Computed values

Formula  Space group  Case  Method  Remark  Result
CrSTe  P3m1, #156  evaluated at temperature T = 600 K  r2SCAN+rVV10  metallic, and in good metals electrons carry most of the heat; the lattice part leaves out scattering by electrons, so may be too high  κ_lat (a axis) 3.1 W/(m K); phonon thermal conductivity along b 3.1 W/(m K); LTC along the c-axis 0.62 W/(m K)
intermetallic Pt2ZnIn2  P-3m1, #164  -  r²SCAN  -  shear modulus 46 GPa; elastic modulus 124 GPa
(211) intermetallic MgHg2 surface  I4/mmm, #139  -  PBEsol  -  vacuum work function 4.1 eV
ZnS1−xTex (x = 0.75)/Hg0.1875Cd0.5Mg0.3125S0.5Se0.5, strained to InP (001)  -  -  HSE06 + SOC  -  electron barrier from ZnS0.25Te0.75 into Hg0.1875Cd0.5Mg0.3125S0.5Se0.5 -0.973 eV; hole barrier from ZnS0.25Te0.75 into Hg0.1875Cd0.5Mg0.3125S0.5Se0.5 1.01 eV; calculated band gap E_g of ZnS0.25Te0.75 1.82 eV; calculated band gap E_g of Hg0.1875Cd0.5Mg0.3125S0.5Se0.5 1.86 eV
Ca2ZnAsP  Cmc21  at 300 K  r²SCAN  -  κ_lat (a axis) 4.2 W/(m K); phonon thermal conductivity along b 1.8 W/(m K); LTC along the c-axis 2.8 W/(m K)
magnesium palladium antimonide Mg4PdSb  C2/c, #15  -  r²SCAN  -  ε_2 at 0.5 eV excluding the intraband (Drude) term 31; ε_2 at 0.75 eV excluding the intraband (Drude) term 34; ε_2 at 1 eV excluding the intraband (Drude) term 32; ε_2 at 1.25 eV excluding the intraband (Drude) term 32; ε_2 at 1.5 eV excluding the intraband (Drude) term 32; ε_2 at 2 eV excluding the intraband (Drude) term 25
intermetallic NbMo2Cr  F-43m, #216  -  r²SCAN  -  compression modulus 218 GPa
F8Ge3  P2_1/c, #14  Cl at the F position (Cl_F), Wyck. 4e, frac. coords 0.02 0.56 0.36, defect's lowest-energy growth limit  r2SCAN+rVV10 with HSE06 band edges  -  energy of formation for net charge +2 with the electron chemical potential at the VBM -2.60 eV; energy of formation for net charge 0 with the electron chemical potential at the VBM 0.64 eV; energy of formation for net charge -2 with the electron chemical potential at the VBM 7.66 eV
B4O12SrTi3  C2, #5  -  r2SCAN+U shifted to the HSE06 gap  -  calculated absorption edge offset above E_g 0.00 eV; photon energy hν at the 10 per micron onset of direct absorption 1.59 eV; 589 nm absorption coefficient due to k-conserving transitions 0.00 per μm; η_max of an ideal 0.5 μm thick solar cell (direct transitions only) 11.8 %
cadmium mercury zinc telluride CdHg2ZnTe4  P-4m2, #115  -2% biaxial strain parallel to (110)  Stillinger-Weber (force field)  without LO-TO splitting  maximum zone-center phonon frequency (no LO-TO splitting) 260 cm⁻¹
Ni2VTe3  P21/m  -  r2SCAN+rVV10  -  magnetic moment per atom 0.0 Bohr magnetons per atom
AsCdCsSe3  P2_1/c, #14  -  r2SCAN+rVV10  -  occupation n_5p per Cs atom 6.0; occupied Cs 5p band center relative to the valence band maximum -7.89 eV; occupation n_4d per Cd atom 10; occupied Cd 4d band center relative to the valence band maximum -7.81 eV; occupation n_4s per As atom 1.8; occupied As 4s band center relative to the valence band maximum -10.40 eV
ytterbium iron germanide YbFeGe  C2/m, #12  -  r²SCAN  -  V_zz(Fe) 4.54 ×10²¹ V/m²; asymmetry parameter η of the Fe EFG tensor 0.66; V_zz(Ge) 9.54 ×10²¹ V/m²; asymmetry parameter η of the Ge EFG tensor 0.17; size of the Ge NMR quadrupolar coupling C_Q 45.2 MHz; Ge NQR frequency ν_NQR (highest line) 7.51 MHz
intermetallic Ba4Pt3Zn  Pmm2, #25  -  r²SCAN  -  mean net atomic charge of Ba from Bader analysis 1.18 e; mean net atomic charge of Pt from Bader analysis -1.41 e; mean net atomic charge of Zn from Bader analysis -0.50 e
lead cadmium cobalt oxide PbCdCoO4  Imma, #74  -  r2SCAN+U  -  mean Co spin moment together with the spin it induces in its surroundings 3 μ_B
C20H16  P-1  -  r2SCAN+rVV10  -  ⟨V_Bader⟩(C) 10.8 Å³; ⟨V_Bader⟩(H) 6.5 Å³
Ta2RhPd6  C2/m  -  r²SCAN  -  ρλ along the worst axis 23.7 ×10⁻¹⁶ Ω m²
(10-110) CdCl2-type nickel iodide surface  -  outermost layer I, subsurface Ni, from the bulk band edges  HSE06  -  surface electron affinity 4.0 eV
YRh2GaSn  P4/nmm  -  MACE-MPA-0 (machine-learned potential)  without LO-TO splitting  maximum zone-center phonon frequency (no LO-TO splitting) 256 cm⁻¹
Ba(IO3)2·H2O  C2/c, #15  -  r²SCAN  -  occupation n_5p per Ba atom 6.0; occupied Ba 5p band center relative to the valence band maximum -9.50 eV; occupation n_1s per H atom 0.4; occupied H 1s band center relative to the valence band maximum -6.35 eV; occupation n_5p per I atom 2.3; occupied I 5p band center relative to the valence band maximum -4.52 eV
ZrNiPtZn  F-43m  -  r²SCAN  -  orbital-resolved DOS at E_F for Zr 4d (eV⁻¹ per Zr atom) 0.54; orbital-resolved DOS at E_F for Ni 3d (eV⁻¹ per Ni atom) 0.44; orbital-resolved DOS at E_F for Pt 5d (eV⁻¹ per Pt atom) 0.22; orbital-resolved DOS at E_F for Zn 3d (eV⁻¹ per Zn atom) 0.007
F8H2LiPd  P-1, #2  -  r2SCAN+rVV10  -  mean net atomic charge of Li from Bader analysis 0.92 e; mean net atomic charge of Pd from Bader analysis 2.07 e; mean net atomic charge of H from Bader analysis 0.76 e; mean net atomic charge of F from Bader analysis -0.56 e
intermetallic Yb2Tl  Pnma, #62  -  r²SCAN  -  V_zz(Tl) 17.0 ×10²¹ V/m²; asymmetry parameter η of the Tl EFG tensor 0.79
alpha-zinc orthovanadate  -  -  DD-RSH-CAM with spin-orbit coupling  -  calculated difference between the lowest direct and fundamental band gaps (E_dir − E_g) in DD-RSH-CAM 0.12 eV